Calculated properties

crystal, symmetry, theory, result
barium lanthanum tin nitride BaLaSn2N3, #1, r²SCAN, volume of the conventional unit cell (70 atoms) 1765 Å³
aluminum indium antimonide AlInSb2, #115, PBE+D4, unit cell volume 127.3 Å³; number of atoms in the cell 4; volume per atom 31.83 Å³
calcium rhodium copper nitride Ca2RhCuN, #123, SG4, volume of the conventional unit cell 90.71 Å³; number of atoms in the cell 5
Sc3Zr3Ru3CuPt2, Imm2, N12, conventional cell volume (24 atoms) 407.2 Å³
strontium palladium copper arsenide Sr2PdCuAs2, #187, r²SCAN+rVV10, cell volume V 136.4 Å³; number of atoms in the cell 6
yttrium scandium antimonide YSc2Sb3, #139, vdW-DF3-opt1, cell volume V (Z = 2) 312.9 Å³
cadmium beryllium mercury telluride CdBe2HgTe4, #121, PET-OMat-S (machine-learned potential), unit cell volume 464.6 Å³; number of atoms in the cell 16; volume per atom 29.03 Å³
iridium nickel titanium silicide Ir2Ni6TiSi3, #6, PET-OMat-S (machine-learned potential), conventional cell volume (12 atoms) 145.0 Å³